Q: What does HSE06 give for a zinc-blende ZnTe (110)/tetragonal InGaAs2 (112) [zincblende (110)] junction, fit 2 (remark: not checked against measurements)?
A: The valence offset (film less substrate) is -0.19 eV and the conduction offset (film less substrate) is 1.27 eV.

Task: estimate the r2SCAN result for ZrPd2Zn2 (C2/m, #12).
Answer: elastic constant (C46) -24.7 GPa

Q: What does PBEsol+DMFT at 600 K with a fixed double counting give for Fe7Si (Pm-3, #200) (double counting: fixed, bands: pbesol, kelvin: 600)?
A: The magnetic ions' share of the states at the poorer edge of the gap by DMFT, taken as 0 if there is no gap or a wide band sets it is 0.00 % and the mean lasting moment of the Fe atoms by DMFT is 1.54 μB.

Q: What does r2SCAN+U give for ZnNiO2 (R-3m, #166)?
A: The percent change of axes for 1 percent of volume (a) is 0.33 and the percent change of axes for 1 percent of volume (c) is 0.34.

Q: What does r2SCAN give for Eu3Zn2Sb3O14 (R-3m)?
A: The electrons per atom (filled shells, Eu 5d) is 1.1, the band centre from the valence band top (filled shells, Eu 5d) is -3.04 eV, the electrons per atom (filled shells, Eu 4f) is 6.2, the band centre from the valence band top (filled shells, Eu 4f) is -1.02 eV, the electrons per atom (filled shells, Zn 3d) is 9.9 and the band centre from the valence band top (filled shells, Zn 3d) is -4.64 eV.

Q: What does derived from displacements and Berry phases for the dielectric response (r2SCAN) give for Ca2LaRuO6 (Pc)?
A: The lowest polar vibration is 95 cm⁻¹.

Q: What does r2SCAN give for CuInZrS3 (P2_1/m, #11)?
A: The energy above hull is 49 meV/atom, the cohesive energy is 4.56 eV/atom and the density is 4.59 g/cm³.

Task: estimate the r2SCAN result for GdB3O6 (C2/c) (at 600 K).
Answer: cubic forces at classical thermal displacements percent of harmonic 17, four phonon percent of heat carrying phonons scattering 20 and tunnelling percent of conductivity 29

Q: What does HSE06 + SOC give for mobile holes (h⁺) in BaZrO3 (I4/mcm, #140)?
A: The Seebeck coefficient at 900 K (doping 1e+18 per cm³) is 850 μV/K, the Seebeck coefficient at 900 K (doping 1e+19 per cm³) is 651 μV/K, the Seebeck coefficient at 900 K (doping 1e+20 per cm³) is 453 μV/K and the Seebeck coefficient at 900 K (doping 1e+21 per cm³) is 255 μV/K.

Task: estimate the r2SCAN result for Zr2Pd2Al (C2/c, #15).
Answer: mean Bader charge (Zr) 1.47 e, mean Bader charge (Pd) -1.66 e and mean Bader charge (Al) 0.38 e

Task: estimate the r2SCAN result for Sc2TiAlC (P4/mmm, #123).
Answer: elastic constant (C11) 266 GPa, elastic constant (C12) 32.3 GPa, elastic constant (C13) 51.7 GPa, elastic constant (C33) 288 GPa, elastic constant (C44) 98.8 GPa and elastic constant (C66) 79.6 GPa

Q: What does r2SCAN+D3(BJ) give for NbMoSe4 (R3m, #160) (at 2 GPa)?
A: The change in volume is -3.982 %.

Q: What does PBEsol give for TiSiS (P4/nmm, #129)?
A: The shear modulus is 104 GPa and the Young's modulus is 252 GPa.

Task: estimate the r2SCAN result for SrPd4P2 (P42/mnm).
Answer: phonon-limited resistivity at 300 K 50.0 μΩ cm

Task: estimate the r2SCAN+rVV10 result for tetragonal CdSnP2 (110) on top of tetragonal InGaP2 (100) [zincblende (110)].
Answer: work of separation 1.75 J/m², shortest distance across 2.34 Å and interface dipole -0.20 eV

Q: What does mBEEF give for NbWCr2 (Fm-3m, #225)?
A: The density of states within about 0.2 eV of the Fermi level is 0.674 states/eV per atom and the mean Fermi velocity is 5.097 10⁵ m/s.

Q: What does r2SCAN+U give for Ag2FeF8 (P-3m1, #164)?
A: The states at the Fermi level per eV per atom of its element (Ag 4d) is 0.23, the states at the Fermi level per eV per atom of its element (Fe 3d) is 0.25 and the states at the Fermi level per eV per atom of its element (F 2p) is 0.10.

Task: estimate the HSE06 result for KPbInBr6 (P-31c).
Answer: calculated least direct gap 3.82 eV, calculated band gap with spin-orbit coupling 3.63 eV and calculated least direct gap with spin-orbit coupling 3.75 eV

Q: What does r2SCAN give for Ba5SrPt3 (P2/m, #10)?
A: The states at the Fermi level per eV per atom of its element (Ba 5d) is 0.31, the states at the Fermi level per eV per atom of its element (Sr 4d) is 0.28 and the states at the Fermi level per eV per atom of its element (Pt 5d) is 0.033.

Q: What does r2SCAN+rVV10 give for 64.5SiO2·35.5Na2O glass (remark: a learned potential made the glass; the cells have voids; this method failed its lab check; its conductivities tend to be low)?
A: The Allen-Feldman thermal conductivity (600 K) is 0.789 W/(m K).

Task: estimate the r2SCAN result for the interface between V2C and InGaP2 (001).
Answer: interface energy 1.05 J/m²

Q: What does HSE06 give for tetragonal CaTiO3 perovskite (-2.25% uniaxial strain along [001], other dimensions held)?
A: The mean distance to the nearest neighbour is 2.015 Å, the shortest distance from O to its first shell of neighbours is 1.895 Å and the longest distance from O to its first shell of neighbours is 1.941 Å.

Task: estimate the r2SCAN with HSE06 band edges result for a Fe substitutional on Mg in MgCrO4 (Cmcm, #63) (remark: further charges may be stable).
Answer: zero phonon line (hole capture at charge 0) 2.44 eV, relaxation energy (hole capture at charge 0) 0.38 eV, mean phonon energy (hole capture at charge 0) 95 meV, lower bound on the Huang Rhys factor (hole capture at charge 0) 4.0, classical barrier to nonradiative capture (hole capture at charge 0) 2.80 eV and emission peak if radiative (hole capture at charge 0) 2.06 eV

Task: estimate the r2SCAN+rVV10 result for Hg3HfSe2Cl6 (P2_1/c, #14).
Answer: rms displacement along one axis at 0 K (Hg) 0.044 Å, rms displacement along one axis at 0 K (Hf) 0.037 Å, rms displacement along one axis at 0 K (Se) 0.045 Å and rms displacement along one axis at 0 K (Cl) 0.065 Å

Task: estimate the HSE06 + SOC result for negative charge carriers (e⁻) in LiTiO(PO4) (Pnma, #62) (remark: The electrons are so heavy that they may hop rather than move in bands, which the calculation assumes).
Answer: Seebeck coefficient at 300 K (doping 1e+18 per cm³) -795 μV/K, Seebeck coefficient at 300 K (doping 1e+19 per cm³) -596 μV/K, Seebeck coefficient at 300 K (doping 1e+20 per cm³) -398 μV/K and Seebeck coefficient at 300 K (doping 1e+21 per cm³) -200 μV/K

Task: estimate the r2SCAN+rVV10 result for Mn(C3H6O)2(SCN)2 (P-1, #2).
Answer: electrons per atom (filled shells, C 2p) 2.6, band centre from the valence band top (filled shells, C 2p) -5.76 eV, electrons per atom (filled shells, O 2p) 4.6, band centre from the valence band top (filled shells, O 2p) -5.06 eV, electrons per atom (filled shells, S 3p) 4.3 and band centre from the valence band top (filled shells, S 3p) -2.98 eV

Q: What does r2SCAN+rVV10 give for La3SbI3 (I4_132, #214)?
A: The interband ε2 (3 eV) is 2.6 and the interband ε2 (5 eV) is 3.9.

Q: What does HSE06 give for BiTe2Br4(010) (P-1, #2) (outermost layer Br, subsurface BiBr, from the bulk band edges)?
A: The surface ionization energy is 7.06 eV.

Q: What does PBEsol give for Mg6AuZn (I4/mmm, #139)?
A: The phonon-limited resistivity at 300 K is 7.4 μΩ cm.

Q: What does r2SCAN+rVV10 give for Na2ZnGeBr6 (R3)?
A: The field gradient Vzz (Zn) is 13.7 ×10²¹ V/m², the field gradient's asymmetry (Zn) is 0.00, the quadrupole coupling size (Zn) is 40.3 MHz, the highest NQR line (Zn) is 12.1 MHz, the field gradient Vzz (Ge) is -3.34 ×10²¹ V/m² and the field gradient's asymmetry (Ge) is 0.00.

Task: estimate the r2SCAN result for Sr2Ni5B4 (C2/m, #12).
Answer: elastic constant (C46) -14.6 GPa

Task: estimate the r2SCAN result for Fe3Co3Ni2 (Pmmm, #47).
Answer: shear modulus 74 GPa and Young's modulus 197 GPa